TlRb$_{2}$TeS (space group P2$_{1}$/m) by r2SCAN+rVV10 => zz component of the Tl electric-field-gradient tensor in its principal axis system -34.0 ×10²¹ V/m², Tl quadrupolar asymmetry parameter η$_{Q}$ 0.75, zz component of the Te electric-field-gradient tensor in its principal axis system 44.1 ×10²¹ V/m², Te quadrupolar asymmetry parameter η$_{Q}$ 0.49, zz component of the S electric-field-gradient tensor in its principal axis system 11.2 ×10²¹ V/m², S quadrupolar asymmetry parameter η$_{Q}$ 0.01
Sc5Mo2C7 (space group Cmmm) by r²SCAN => zz component of the Mo electric-field-gradient tensor in its principal axis system -17.1 ×10²¹ V/m², Mo quadrupolar asymmetry parameter η$_{Q}$ 0.59, magnitude of C$_{Q}$(Mo) 9.10 MHz, highest Mo NQR frequency 2.58 MHz
Pd$_{2}$Y$_{3}$Ge$_{3}$ (space group Cmcm) by r²SCAN => zz component of the Pd electric-field-gradient tensor in its principal axis system 7.44 ×10²¹ V/m², Pd quadrupolar asymmetry parameter η$_{Q}$ 0.05, magnitude of C$_{Q}$(Pd) 119 MHz, highest Pd NQR frequency 35.6 MHz
Ga$_{2}$Rh$_{2}$Sr (space group Fddd) by r²SCAN => zz component of the Sr electric-field-gradient tensor in its principal axis system -6.90 ×10²¹ V/m², Sr quadrupolar asymmetry parameter η$_{Q}$ 0.84, magnitude of C$_{Q}$(Sr) 50.9 MHz, highest Sr NQR frequency 7.98 MHz, zz component of the Rh electric-field-gradient tensor in its principal axis system 9.18 ×10²¹ V/m²
Li2BaNb2O7 (space group C2/m) by r²SCAN => zz component of the Li electric-field-gradient tensor in its principal axis system 0.199 ×10²¹ V/m², Li quadrupolar asymmetry parameter η$_{Q}$ 0.02, magnitude of C$_{Q}$(Li) 0.192 MHz, highest Li NQR frequency 0.096 MHz, zz component of the Ba electric-field-gradient tensor in its principal axis system 1.51 ×10²¹ V/m², Ba quadrupolar asymmetry parameter η$_{Q}$ 0.43
WBiY$_{2}$O$_{8}$ (space group Cmmm) by r²SCAN => zz component of the Y electric-field-gradient tensor in its principal axis system -4.86 ×10²¹ V/m², Y quadrupolar asymmetry parameter η$_{Q}$ 0.35, zz component of the Bi electric-field-gradient tensor in its principal axis system -46.7 ×10²¹ V/m², Bi quadrupolar asymmetry parameter η$_{Q}$ 0.39, magnitude of C$_{Q}$(Bi) 477 MHz, highest Bi NQR frequency 78.5 MHz
ZnPdTeO6 (space group P-31c) by r²SCAN => zz component of the Zn electric-field-gradient tensor in its principal axis system -0.60 ×10²¹ V/m², Zn quadrupolar asymmetry parameter η$_{Q}$ 0.00, magnitude of C$_{Q}$(Zn) 1.76 MHz, highest Zn NQR frequency 0.529 MHz, zz component of the Te electric-field-gradient tensor in its principal axis system 5.83 ×10²¹ V/m², Te quadrupolar asymmetry parameter η$_{Q}$ 0.00
SnNbTa$_{4}$ (space group C2/m) by r²SCAN => zz component of the Nb electric-field-gradient tensor in its principal axis system 11.9 ×10²¹ V/m², Nb quadrupolar asymmetry parameter η$_{Q}$ 0.05, magnitude of C$_{Q}$(Nb) 92.0 MHz, highest Nb NQR frequency 15.3 MHz, zz component of the Sn electric-field-gradient tensor in its principal axis system -3.39 ×10²¹ V/m², Sn quadrupolar asymmetry parameter η$_{Q}$ 0.41
Nb$_{2}$AgSe$_{4}$ (space group P3m1) by r2SCAN+rVV10 => zz component of the Ag electric-field-gradient tensor in its principal axis system -9.81 ×10²¹ V/m², Ag quadrupolar asymmetry parameter η$_{Q}$ 0.00
ZnPtIrLa$_{2}$ (space group P4/nmm) by r²SCAN => zz component of the Zn electric-field-gradient tensor in its principal axis system -1.34 ×10²¹ V/m², Zn quadrupolar asymmetry parameter η$_{Q}$ 0.00, magnitude of C$_{Q}$(Zn) 3.97 MHz, highest Zn NQR frequency 1.19 MHz
Sn$_{2}$IrLa$_{5}$ (space group Pbam) by r²SCAN => zz component of the Sn electric-field-gradient tensor in its principal axis system 5.39 ×10²¹ V/m², Sn quadrupolar asymmetry parameter η$_{Q}$ 0.15
AgPt$_{4}$Ca$_{2}$Ge$_{3}$ (space group P$\bar{4}$m2) by r²SCAN => zz component of the Ca electric-field-gradient tensor in its principal axis system 1.41 ×10²¹ V/m², Ca quadrupolar asymmetry parameter η$_{Q}$ 0.06, magnitude of C$_{Q}$(Ca) 1.39 MHz, highest Ca NQR frequency 0.298 MHz, Ag quadrupolar asymmetry parameter η$_{Q}$ 0.00
AlCaSr$_{2}$Ge$_{2}$ (space group Ibam) by r²SCAN => zz component of the Ge electric-field-gradient tensor in its principal axis system -7.48 ×10²¹ V/m², Ge quadrupolar asymmetry parameter η$_{Q}$ 0.28, magnitude of C$_{Q}$(Ge) 35.4 MHz, highest Ge NQR frequency 5.87 MHz
KTlRuCl6 (space group C2) by r2SCAN+rVV10 => zz component of the K electric-field-gradient tensor in its principal axis system -2.25 ×10²¹ V/m², K quadrupolar asymmetry parameter η$_{Q}$ 0.50, magnitude of C$_{Q}$(K) 3.28 MHz, highest K NQR frequency 1.71 MHz, zz component of the Tl electric-field-gradient tensor in its principal axis system -7.23 ×10²¹ V/m², Tl quadrupolar asymmetry parameter η$_{Q}$ 0.06
PdSe$_{2}$Br$_{6}$ (space group P$\bar{1}$) by r2SCAN+rVV10 => zz component of the Se electric-field-gradient tensor in its principal axis system -57.2 ×10²¹ V/m², Se quadrupolar asymmetry parameter η$_{Q}$ 0.26
defect zinc-blende Si$_{3}$P$_{4}$ by r²SCAN => zz component of the Si electric-field-gradient tensor in its principal axis system -0.186 ×10²¹ V/m², Si quadrupolar asymmetry parameter η$_{Q}$ 0.00, zz component of the P electric-field-gradient tensor in its principal axis system -5.98 ×10²¹ V/m², P quadrupolar asymmetry parameter η$_{Q}$ 0.00
Mg3Rh2Si (space group Fd-3m) by r²SCAN => zz component of the Si electric-field-gradient tensor in its principal axis system -2.50 ×10²¹ V/m², Si quadrupolar asymmetry parameter η$_{Q}$ 0.00
Zn$_{9}$AgCo$_{2}$ (space group P4/mmm) by r²SCAN => zz component of the Co electric-field-gradient tensor in its principal axis system 2.07 ×10²¹ V/m², Co quadrupolar asymmetry parameter η$_{Q}$ 0.00, magnitude of C$_{Q}$(Co) 21.0 MHz, highest Co NQR frequency 4.50 MHz, zz component of the Ag electric-field-gradient tensor in its principal axis system 1.44 ×10²¹ V/m², Ag quadrupolar asymmetry parameter η$_{Q}$ 0.00
Au$_{5}$Cu$_{5}$Pd$_{2}$ (space group C2/m) by r²SCAN => zz component of the Pd electric-field-gradient tensor in its principal axis system 1.04 ×10²¹ V/m², magnitude of C$_{Q}$(Pd) 16.7 MHz, highest Pd NQR frequency 4.92 MHz
AcPdPt2Ga2 (space group P-3m1) by r²SCAN => zz component of the Ac electric-field-gradient tensor in its principal axis system -29.2 ×10²¹ V/m², Ac quadrupolar asymmetry parameter η$_{Q}$ 0.00, Pd quadrupolar asymmetry parameter η$_{Q}$ 0.00
Hg$_{2}$TeS (space group I$\bar{4}$2d) by r2SCAN+rVV10 => zz component of the Te electric-field-gradient tensor in its principal axis system -4.56 ×10²¹ V/m², Te quadrupolar asymmetry parameter η$_{Q}$ 0.00, zz component of the S electric-field-gradient tensor in its principal axis system 1.46 ×10²¹ V/m², S quadrupolar asymmetry parameter η$_{Q}$ 0.00, magnitude of C$_{Q}$(S) 2.44 MHz, highest S NQR frequency 1.22 MHz
Ta$_{2}$Se$_{3}$S (space group P$\bar{6}$m2) by r2SCAN+rVV10 => zz component of the S electric-field-gradient tensor in its principal axis system -4.36 ×10²¹ V/m², S quadrupolar asymmetry parameter η$_{Q}$ 0.00, magnitude of C$_{Q}$(S) 7.31 MHz, highest S NQR frequency 3.65 MHz
Ga$_{9}$Au$_{5}$Cs (space group P6$_{3}$/mmc) by r²SCAN => zz component of the Cs electric-field-gradient tensor in its principal axis system -4.49 ×10²¹ V/m², Cs quadrupolar asymmetry parameter η$_{Q}$ 0.00, magnitude of C$_{Q}$(Cs) 0.372 MHz, highest Cs NQR frequency 0.080 MHz
MnAsO$_{4}$ (manganese(III) arsenate) (space group Pnma) by r2SCAN+U => zz component of the Mn electric-field-gradient tensor in its principal axis system 2.47 ×10²¹ V/m², Mn quadrupolar asymmetry parameter η$_{Q}$ 0.74, magnitude of C$_{Q}$(Mn) 19.7 MHz, highest Mn NQR frequency 5.44 MHz, zz component of the As electric-field-gradient tensor in its principal axis system -1.96 ×10²¹ V/m², As quadrupolar asymmetry parameter η$_{Q}$ 0.38
Ga$_{4}$YLa$_{3}$ (space group P4/mmm) by r²SCAN => zz component of the Y electric-field-gradient tensor in its principal axis system 2.82 ×10²¹ V/m², Y quadrupolar asymmetry parameter η$_{Q}$ 0.00
LaCsGeI$_{6}$ (space group P312) by r2SCAN+rVV10 => zz component of the Cs electric-field-gradient tensor in its principal axis system -0.71 ×10²¹ V/m², Cs quadrupolar asymmetry parameter η$_{Q}$ 0.00, magnitude of C$_{Q}$(Cs) 0.059 MHz, highest Cs NQR frequency 0.013 MHz, zz component of the La electric-field-gradient tensor in its principal axis system 0.32 ×10²¹ V/m², La quadrupolar asymmetry parameter η$_{Q}$ 0.00
Li$_{2}$FeInP$_{4}$O$_{14}$ (space group P1) by r2SCAN+U => zz component of the Fe electric-field-gradient tensor in its principal axis system 1.47 ×10²¹ V/m², Fe quadrupolar asymmetry parameter η$_{Q}$ 0.59, zz component of the In electric-field-gradient tensor in its principal axis system 3.26 ×10²¹ V/m², In quadrupolar asymmetry parameter η$_{Q}$ 0.90, magnitude of C$_{Q}$(In) 60.9 MHz, highest In NQR frequency 9.45 MHz
Sr2ScTaO6 (space group P21/c) by r²SCAN => zz component of the Sr electric-field-gradient tensor in its principal axis system -3.84 ×10²¹ V/m², Sr quadrupolar asymmetry parameter η$_{Q}$ 0.54, magnitude of C$_{Q}$(Sr) 28.3 MHz, highest Sr NQR frequency 4.61 MHz, zz component of the Sc electric-field-gradient tensor in its principal axis system 0.33 ×10²¹ V/m², Sc quadrupolar asymmetry parameter η$_{Q}$ 0.61
Mo$_{6}$VTa$_{2}$ (space group C2/m) by r²SCAN => zz component of the Ta electric-field-gradient tensor in its principal axis system 1.68 ×10²¹ V/m², Ta quadrupolar asymmetry parameter η$_{Q}$ 0.15, magnitude of C$_{Q}$(Ta) 129 MHz, highest Ta NQR frequency 27.6 MHz, zz component of the V electric-field-gradient tensor in its principal axis system -0.79 ×10²¹ V/m², V quadrupolar asymmetry parameter η$_{Q}$ 0.37
ReScRa$_{2}$O$_{6}$ (space group Fm$\bar{3}$m) by r²SCAN => zz component of the O electric-field-gradient tensor in its principal axis system 4.24 ×10²¹ V/m², O quadrupolar asymmetry parameter η$_{Q}$ 0.07, magnitude of C$_{Q}$(O) 2.62 MHz, highest O NQR frequency 0.786 MHz
Rb2CrO4 (space group Pnma) by r²SCAN => zz component of the Cr electric-field-gradient tensor in its principal axis system -0.47 ×10²¹ V/m², Cr quadrupolar asymmetry parameter η$_{Q}$ 0.88, magnitude of C$_{Q}$(Cr) 1.70 MHz, highest Cr NQR frequency 0.953 MHz
CuCeBaSeS$_{2}$ (space group Cmcm) by r2SCAN+rVV10 => zz component of the Ba electric-field-gradient tensor in its principal axis system 4.07 ×10²¹ V/m², Ba quadrupolar asymmetry parameter η$_{Q}$ 0.65, magnitude of C$_{Q}$(Ba) 23.2 MHz, highest Ba NQR frequency 12.4 MHz, zz component of the Cu electric-field-gradient tensor in its principal axis system -2.25 ×10²¹ V/m², Cu quadrupolar asymmetry parameter η$_{Q}$ 0.55